DFT results

- Sr2PtBr (P21/m): r²SCAN+rVV10 E_above_hull 7 meV/atom, energy of cohesion 4.26 eV atom⁻¹, density of states at the Fermi level 0.38 per eV per atom, unrenormalized Sommerfeld coefficient γ_0 3.56 mJ/(mol K²), crystal density 6.32 g/cm³, ΔE_f with SOC -1.356 eV atom⁻¹
- Pd2C (I4/mcm, No. 140): PBEsol+DMFT Sommerfeld parameter γ 2.862 mJ/(mol K²)
- Ti3PdAl2, (100) film, about 10 Å thick ({110} on the underlying tetragonal axes), with In for the outermost Al: PBEsol+DMFT Sommerfeld parameter γ 27.126 mJ/(mol K²)
- InPt8Ca3 (R3m, No. 160): r2SCAN E_above_hull 12 meV/atom, energy of cohesion 5.40 eV atom⁻¹, density of states at the Fermi level 0.45 per eV per atom, unrenormalized Sommerfeld coefficient γ_0 12.6 mJ/(mol K²), crystal density 13.47 g/cm³, ΔE_f with SOC -0.859 eV atom⁻¹
- Zn4BaO5 (Pmn2_1, No. 31): PET-MAD, harmonic, on a structure that the potential relaxed and DFT didn't ω_upper/ω_lower of the lowest phonon gap (MLIP, 1 if none) 1.08, E_ZP (ML potential) 53.8 meV/atom, S_vib (298 K, MLIP) 241 J/(mol K)
- ScHf4Fe5 (P4/mmm): PBEsol+DMFT Sommerfeld parameter γ 7.85 mJ/(mol K²)
- Ni2Ba5 (C2/c, No. 15): r2SCAN E_above_hull 121 meV/atom, energy of cohesion 2.67 eV atom⁻¹, density of states at the Fermi level 0.78 per eV per atom, unrenormalized Sommerfeld coefficient γ_0 12.88 mJ/(mol K²), crystal density 4.64 g/cm³
- Tc3Np2Si4 (P2_1/c, No. 14): r2SCAN E_above_hull 0.0 meV/atom, energy of cohesion 5.78 eV atom⁻¹, density of states at the Fermi level 0.55 per eV per atom, unrenormalized Sommerfeld coefficient γ_0 11.61 mJ/(mol K²), crystal density 9.65 g/cm³, ΔE_f with SOC -0.643 eV atom⁻¹
- MgPt7Ge2Bi2 (I4/mmm, No. 139): r2SCAN E_above_hull 69 meV/atom, energy of cohesion 4.90 eV atom⁻¹, density of states at the Fermi level 0.43 per eV per atom, unrenormalized Sommerfeld coefficient γ_0 12.1 mJ/(mol K²), crystal density 13.73 g/cm³, ΔE_f with SOC -0.365 eV atom⁻¹
- NbVP2 (P-3m1, No. 164): PBEsol+DMFT Sommerfeld parameter γ 7.352 mJ/(mol K²)
- Sc6SbAs2S3 (C2/m, No. 12): r2SCAN E_above_hull 44 meV/atom, energy of cohesion 5.19 eV atom⁻¹, density of states at the Fermi level 0.38 per eV per atom, unrenormalized Sommerfeld coefficient γ_0 10.8 mJ/(mol K²), crystal density 4.43 g/cm³, ΔE_f with SOC -1.752 eV atom⁻¹
- LaCu4Au8 (I4/mmm): r2SCAN E_above_hull 0.0 meV/atom, energy of cohesion 3.91 eV atom⁻¹, density of states at the Fermi level 0.29 per eV per atom, unrenormalized Sommerfeld coefficient γ_0 8.8 mJ/(mol K²), crystal density 14.78 g/cm³, ΔE_f with SOC -0.304 eV atom⁻¹
- Al2Ga2GeO8 (C2/m, No. 12): r2SCAN S_vib(50 K) 5 J/(mol K), S_vib(100 K) 30 J/(mol K), S_vib(200 K) 105 J/(mol K), S_vib(298 K) 182 J/(mol K), S_vib(600 K) 364 J/(mol K), S_vib(1000 K) 517 J/(mol K)
- Al4CdAs4S (R3m, No. 160): r2SCAN constant-volume heat capacity at 50 K 56 J/(mol K), constant-volume heat capacity at 100 K 122 J/(mol K), constant-volume heat capacity at 200 K 195 J/(mol K), constant-volume heat capacity at 298 K 221 J/(mol K), constant-volume heat capacity at 600 K 242 J/(mol K), constant-volume heat capacity at 1000 K 247 J/(mol K)
- Fe2RuCr (P4/mmm, No. 123), under uniaxial strain of +2.4% in the [110] direction, other dimensions fixed: PBEsol+DMFT Sommerfeld parameter γ 22.524 mJ/(mol K²)
- Al3Fe4Si (P4/mmm, No. 123), (1 1 0) surface plane, 7.9 Å thin film: PBEsol+DMFT Sommerfeld parameter γ 82.08 mJ/(mol K²)